Computed values

Crystal & Space group & Case & Functional & Solution energy of Ir [eV] & Enthalpy of dissolution per Ir atom at saturation [eV] & Volume change per Ir solute atom [Å³] \\
\hline
Zr$_{3}$C$_{2}$ (zirconium carbide) & R-3m & Ir as a dilute alloying solute & r2SCAN & 0.62 & 2.72 & 11.6 \\